With r²SCAN+rVV10, we obtain for rhombohedral PbIBr (#166) a net magnetisation per formula unit of 0.00 μ_B. Calculations on tetragonal Cu2IrWRe2S8 (#121) with r2SCAN yield a net magnetisation per formula unit of 0.00 μ_B. With r2SCAN, we obtain for hexagonal HfIrSn (#190) a net magnetisation per formula unit of 0.00 μ_B. Calculations on rhombohedral Li2TaNbRh2In2 (#160) with r2SCAN yield a net magnetisation per formula unit of 0.00 μ_B. With PBE, we obtain for monoclinic NiFeP2S2 (#4) a net magnetisation per formula unit of 0.00 μ_B. Calculations on Ta2MoSeS5 (Cm) with optB86b-vdW yield a net magnetisation per formula unit of 0.00 μ_B. With HSE06, we obtain for tetragonal Ba2CrNbS5O (#107) (remark: not the ground state; doubtful: it relaxed to a cell whose proportions differ from the given one's by over 8%) a net magnetisation per formula unit of 3.0 μ_B. Calculations on trigonal InAl2Sb3 (#156) with r²SCAN+rVV10 yield a net magnetisation per formula unit of 0.00 μ_B. Calculations on monoclinic Ti2VSiP5 (#11) with r²SCAN+rVV10 yield a net magnetisation per formula unit of 0.00 μ_B. With r²SCAN0, we obtain for tetragonal LiRaF3 (#129) a net magnetisation per formula unit of 0.00 μ_B. With PBE, we obtain for FeB-type MnB (Pnma) a net magnetisation per formula unit of 1.85 μ_B. Calculations on monoclinic K3HSe2O8 (#12) with r2SCAN yield a net magnetisation per formula unit of 0.00 μ_B. Calculations on Co2Ni2B (Ibam) with r2SCAN yield a net magnetisation per formula unit of 4.02 μ_B. With r²SCAN+U, we obtain for Li2FeCl4 (Imma) a net magnetisation per formula unit of 0.00 μ_B. With PBEsol, we obtain for tetragonal GdMgAsO (#129) (remark: another spin order may be lower) a net magnetisation per formula unit of 7.0 μ_B. Calculations on tetragonal Hg2GeTe4 (#82) with r²SCAN+rVV10 yield a net magnetisation per formula unit of 0.00 μ_B.